hcp platinum | DFT (r2SCAN) | conventional cell volume (2 atoms) 30.82 Å³
SnGe$_3$C$_2$ (P3m1) | DFT (r2SCAN) | conventional cell volume 101.9 Å³ | number of formula units Z 1